Calculated properties

According to r2SCAN, IrBi2O6 [Pc] (at a temperature of 300 K) has a median group velocity of heat-carrying phonons along the direction of lowest thermal conductivity of 1.2 km/s and a median lifetime of phonons carrying heat along the worst-conducting direction of 6.0 ps.
According to r2SCAN+U+rVV10, VCsBr3 [P63/mmc] (at a temperature of 300 K) has a median speed of heat-carrying phonons along the highest-κ direction of 1.3 km/s and a median relaxation time τ of the heat carriers in the direction of maximum thermal conductivity of 2.5 ps.
According to r2SCAN+rVV10, SiTeS [P21/c] (at a temperature of 600 K) has a median group velocity of heat-carrying phonons along the direction of lowest thermal conductivity of 1.2 km/s and a median lifetime of phonons carrying heat along the worst-conducting direction of 7.8 ps.
At the r2SCAN level, SnRbIO6 [P6322] (at a temperature of 600 K) shows a median group velocity of heat-carrying phonons along the direction of lowest thermal conductivity of 1.3 km/s and a median lifetime of phonons carrying heat along the worst-conducting direction of 5.4 ps.